DFT results

At the r²SCAN+rVV10 level, AgSbBr4 (P2/c) shows a magnetic moment of 0.00 μB per formula unit.
According to r2SCAN, BaMn<sub>4</sub>GeSe<sub>3</sub> (Amm2, #38) has a net magnetic moment of 20.00 μB/formula unit.
According to r2SCAN, plutonium(IV) selenite (Pu(SeO<sub>3</sub>)<sub>2</sub>) (P2<sub>1</sub>/c, #14) has a total magnetic moment of 4.00 μB per formula unit.
According to r2SCAN, ZnSc4Ga2SnS12 (P21) has a magnetic moment of 0.00 μB per formula unit.